crystal & symmetry & functional & result \\
\hline
GaPt9Y3B2 & P-3m1 & DFT (r2SCAN) & ⟨V_Bader⟩(Y) 14.3 Å³; ⟨V_Bader⟩(Pt) 21.2 Å³; ⟨V_Bader⟩(Ga) 12.0 Å³; ⟨V_Bader⟩(B) 5.5 Å³ \\
VPdNiSe4 & Imma & DFT (r2SCAN) & ⟨V_Bader⟩(Ni) 11.0 Å³; ⟨V_Bader⟩(Pd) 21.2 Å³; ⟨V_Bader⟩(V) 10.3 Å³; ⟨V_Bader⟩(Se) 24.0 Å³ \\
GaPt4Ca2Si3 & P-4m2 & DFT (r2SCAN) & ⟨V_Bader⟩(Ca) 12.9 Å³; ⟨V_Bader⟩(Pt) 24.7 Å³; ⟨V_Bader⟩(Ga) 13.5 Å³; ⟨V_Bader⟩(Si) 12.8 Å³ \\
Tl2SiS3 & C2/m & r²SCAN+rVV10 & ⟨V_Bader⟩(Tl) 30.0 Å³; ⟨V_Bader⟩(Si) 5.7 Å³; ⟨V_Bader⟩(S) 30.1 Å³ \\